compound; symmetry; method; electron band mass [mₑ]
CsNa2BN2; I4/mmm, tetragonal; SCAN; 0.37
Ag2CdSiTeSe3; Cm, monoclinic; r²SCAN+rVV10; 0.13
NaGaH3; P21/c, monoclinic; DFT (r2SCAN); 0.82
Cu2CdI4; I-42m; rMS-RPBEl; 0.28
Na3MnCl6; P21/c, monoclinic; r²SCAN+U; 20.00
C14H15NO2; P-1, triclinic; r²SCAN+rVV10; 3.20
Pb2UO5; C2/c, monoclinic; DFT (r2SCAN); 35.00
C12H9BrN2; P-1; r²SCAN+rVV10; 2.00
Sc2InGa3N6; Pm, monoclinic; DFT (r2SCAN); 0.23
Cs6MoP4; P63mc, hexagonal; r²SCAN+rVV10; 2.80
KCdCl3; Pnma; r²SCAN+rVV10; 0.44
Ag2CdCl4; I-42m, tetragonal; r²SCAN+rVV10; 0.37